Simulation summary

With PET-OMat-S (machine-learned potential), we obtain for Sc4Fe2InAl [Pmmm, orthorhombic] a unit cell volume of 144.4 Å³ and a number of atoms in the cell of 8.